DFT results

Compound, Symmetry, Theory, Result
Ga2MoO6, P-31m, DFT-r2SCAN, unit cell volume 89.64 Å³; number of atoms in the cell 9
HfPtGe, #62, DFT-r2SCAN, unit cell volume 201.5 Å³; number of atoms in the cell 12
rhombohedral BN, -, r2SCAN+rVV10, "unit cell volume (hexagonal axes, Z = 3) 52.83 Å³"
YCd2Al2, #139, PBEsol+SOC, unit cell volume 210.5 Å³; number of formula units Z 2